Computed values

TlCoTe2 [P-3m1]; r²SCAN+rVV10; cell volume V (4 atoms) 100.5 Å³
Y3ZrO [Pm-3m]; LAK; cell volume V 119.7 Å³; number of formula units Z 1; volume per atom 23.93 Å³
PbB2Te4 [I422]; AM05; cell volume V 376.6 Å³; number of formula units Z 2
Hf2Ni2Sn [Cmmm]; HSE06; cell volume V (10 atoms) 172.1 Å³; volume per atom 17.21 Å³
ZrIr7 [Fm-3m]; r²SCAN; cell volume V (32 atoms) 475.9 Å³
Li5AlSi2 [Pmmn]; GGA-PBE; cell volume V 260.8 Å³; number of atoms in the cell 16; volume per atom 16.30 Å³
NdN [Fm-3m]; LAK; cell volume V 141.1 Å³; number of atoms in the cell 8
Cd5ZnS3Se3 [P3m1]; Stillinger-Weber (force field); cell volume V 302.5 Å³; number of atoms in the cell 12
CsKSr2STe2 [Cm]; HSE06; cell volume V 571.3 Å³; number of formula units Z 2
Sr4N2HCl [R-3m]; r²SCAN; cell volume V (hexagonal axes) 513.7 Å³; number of atoms in the cell 24
Li2SrHfF8 [I-4]; r²SCAN; cell volume V 290.4 Å³; number of atoms in the cell 24
Ba3SrO3 [P4/nmm]; r²SCAN; cell volume V (70 atoms) 1932 Å³
InGaSbAs [P3m1]; PET-MAD-S 1.6 (machine-learned potential); cell volume V 229.4 Å³; number of formula units Z 2; volume per atom 28.68 Å³
HfGeO4 [Pmmm]; LDA; cell volume V 130.5 Å³; number of formula units Z 2
Mo2Mn3Fe [R-3m]; GGA-PBEsol; cell volume V (hexagonal axes) 214.0 Å³; number of formula units Z 3; volume per atom 11.89 Å³
rock-salt ScSe; r²SCAN+rVV10; cell volume V (8 atoms) 162.0 Å³; volume per atom 20.25 Å³
Ti2WGa2 [P4/mbm]; r²SCAN; cell volume V (10 atoms) 155.7 Å³
CsCaCuF6 [Imma]; r²SCAN; cell volume V (Z = 4) 592.2 Å³
ScRhP [P-62m]; r²SCAN; cell volume V 135.5 Å³; number of formula units Z 3
SnGeSb2Te5 [Cm]; r²SCAN; cell volume V (Z = 2) 594.8 Å³
AgZnTe2 [Aem2]; PET-OMAD-S (machine-learned potential); cell volume V 926.8 Å³; number of atoms in the cell 32
Ba2RhGe [P-6m2]; r²SCAN; cell volume V (Z = 1) 127.3 Å³; volume per atom 31.83 Å³
Ti2N2FBr [Pmm2]; SevenNet-0+D3(BJ) (machine-learned potential); cell volume V (6 atoms) 87.82 Å³
GeSnO4 [P21/m]; rigid-ion Morse (force field) (remark: doubtful); cell volume V 140.9 Å³; number of formula units Z 2
Ni3C [P6_322]; SevenNet-l3i5 (machine-learned potential); cell volume V (8 atoms) 78.82 Å³
SrNbNO2 [P4mm]; r²SCAN; cell volume V 70.20 Å³; number of formula units Z 1; volume per atom 14.04 Å³
SrNb2S6 [P-31m]; r²SCAN; cell volume V 224.3 Å³; number of formula units Z 1
HfSiC2 [P6_3mc]; GGA-PBEsol; cell volume V 104.4 Å³; number of atoms in the cell 8
AuAg [R-3m]; vdW-DF; cell volume V (hexagonal axes) 116.5 Å³; number of atoms in the cell 6
HfTa4Mo5 [P4/mmm]; r²SCAN; cell volume V (Z = 1) 169.2 Å³
Na2HfSeO6 [R-3]; HISS+SOC; cell volume V (hexagonal axes, Z = 3) 320.7 Å³
Pt; GFN1-xTB (tight binding); cell volume V (4 atoms) 69.14 Å³; volume per atom 17.29 Å³